trigonal LaGd2Pb9 [P-3m1, #164]
functional: PBEsol+U
average DOS within approximately ±0.4 eV of the Fermi level: 0.610 states/eV per atom
spin polarization around the Fermi energy: 4.27 %
largest on-site spin moment: 6.960 Bohr magnetons

monoclinic BaErFe4O7 [C2, #5]
functional: r2SCAN+U
remark: has imaginary modes; without LO-TO splitting
highest phonon wavenumber at q = 0 (without LO–TO splitting): 646 cm⁻¹

monoclinic MgP4 [P21/c, #14]
functional: HSE06 + SOC
thermoelectric power of the undoped crystal along its lowest-resistivity direction at 600 K: -534 μV/K
thermoelectric power of the undoped crystal along its lowest-resistivity direction at 900 K: -385 μV/K
Seebeck coefficient α without doping (second most conductive axis, T = 600 K): 396 μV/K
Seebeck coefficient α without doping (second most conductive axis, T = 900 K): 332 μV/K
undoped Seebeck coefficient along the third-best conducting direction at 900 K: 67 μV/K

Na4MgTeO6 [C2], Li on Mg's site
functional: r2SCAN with HSE06 band edges
remark: further charges may be stable
zero-phonon line for electron capture in charge state 0: 2.73 eV
dFC (electron capture, initial charge state 0): 1.38 eV
mean energy of the phonons coupled to electron capture by a center of charge 0: 56 meV
Huang–Rhys factor S (lower bound, electron capture, q = 0): 24.5
classical electron capture barrier ΔEb (initial charge 0): 0.33 eV
emission peak energy for radiative electron capture in charge state 0: 1.35 eV

Ag2MgSnS4 [P-42m], (001) surface, ending in half a plane of Ag over 2 S, from the bulk band edges
functional: DFT (r2SCAN)
surface electron affinity: 4.46 eV

Ag3GaP2O8 [C2/m]
functional: MGGAC
remark: doubtful
directionally averaged hole effective mass (harmonic mean): 3.175 m_0

Zn2SiO4-V, at 300 K
functional: DFT (r2SCAN)
force from third-order IFCs as % of that from second-order IFCs at classical thermal displacements: 14
four-phonon scattering as a percentage of all scattering of heat-carrying phonons: 10
coherence contribution to lattice thermal conductivity in percent: 16

trigonal Cs2AgNdI6 [P-3m1, #164]
functional: r2SCAN+rVV10
remark: 4f levels left out
distance to the convex hull: 5 meV per atom
mass per unit volume: 4.95 g/cm³
formation energy per atom including spin-orbit coupling: -1.440 eV atom⁻¹

triclinic C10H16N2O7 [P1, #1]
functional: DFT (r2SCAN)
r2SCAN band gap without spin-orbit coupling: 3.34 eV

4H-SiC [P63mc, #186], complex formed by magnesium replacing silicon and scandium replacing silicon
functional: hybrid DFT (HSE06)
remark: shallow levels aren't counted
max. stable charge state: 1 e
most negative thermodynamically stable charge state: -3 e

monoclinic K3Np2PuS6 [C2/m, #12]
functional: r2SCAN+rVV10
magnetic moment on the neptunium atom: 3.62 Bohr magnetons
magnetic moment on the plutonium atom: 4.81 Bohr magnetons

monoclinic LiTl2NpCl6 [P21/c, #14]
functional: r2SCAN+U
saturation magnetisation μ_0M_s: 0.17 T

AlB2-type YB2
functional: DFT (r2SCAN)
mass per unit volume: 5.04 g/cm³
signed distance to the hull of all other phases (positive above): -5 meV per atom
cohesive energy per atom: 6.13 eV atom⁻¹
density of states at the Fermi level: 0.28 per eV per atom
experiment: density = 5.07 g/cm³ (AlB2 type, calculated from lattice constants, X-ray density)

monoclinic CsRbNa2Br4 [P2/m, #10]
functional: hybrid DFT (HSE06)
calculated band gap Eg: 5.24 eV

monoclinic Gd3CsNa2S6 [C2/m, #12]
functional: DFT (r2SCAN)
heat of formation: -2.05 eV atom⁻¹

orthorhombic InTaO4 [Cmcm, #63]
functional: DFT (r2SCAN)
modulus of rigidity (G): 38 GPa
Young's modulus E: 97 GPa

hexagonal Zr3PtAl3Si2 [P-62m, #189]
functional: DFT (r2SCAN)
reflectance at 450 nm: 45 %
reflectance at 550 nm: 56 %
reflectance at 633 nm: 54 %
reflectance at 650 nm: 54 %

ilmenite-type MgGeO3
functional: DFT (r2SCAN)
clamped-ion dielectric permittivity ε(∞): 3.38
ionic dielectric constant: 6.83
RI: 1.84
birefringence Δn: 0.081
reflectance in the transparent region below the gap: 0.087
high-frequency polarizability α∞: 5.12 Å³ per formula unit
experiment: MgGeO3 (phase not stated): refractive index = 1.741 (at 589 nm, least principal value)

tetragonal NiCu4Au3 [I4/mmm, #139]
functional: DFT (r2SCAN)
modulus of rigidity (G): 49.7 GPa
Young's modulus E: 136 GPa
Poisson's ratio ν: 0.36
mass per unit volume: 13.7 g/cm³
K: 166 GPa
AU: 0.95

orthorhombic Ru3Ga2Al [Cmmm, #65]
functional: DFT (r2SCAN)
visible transmittance T_vis at a film thickness of 10 nm: 56 %
energy width ΔE of the hyperbolic window: 0.00 eV
mean imaginary part of the interband dielectric function from 800 to 2500 nm: 9.5

tetragonal FeCuZn6 [P4/mmm, #123]
functional: DFT (PBEsol)
remark: not the ground state
aggregate shear-wave velocity VS: 2.312 km/s
Debye temperature ΘD from the average sound velocity: 330.3 K

tetragonal YMo2N5 [P4/mmm, #123]
functional: DFT (r2SCAN)
volume per atom: 13.9 Å^3/atom

hexagonal MgSn [P-6m2, #187]
functional: PBEsol+D3(BJ)
volume per atom: 22.5 Å^3/atom

La2Pd3ZnGa4 [P-4m2]
functional: DFT (r2SCAN)
average Bader charge of La: 1.59 e
average Bader charge of Pd: -1.02 e
average Bader charge of Zn: -0.17 e
average Bader charge of Ga: 0.02 e